HfSiO4 [I41/amd] by HSE06+BSE → lowest direct exciton binding energy 1.020 eV, lowest bright exciton energy 6.610 eV, refractive index n at 589 nm with electron-hole interaction 2.013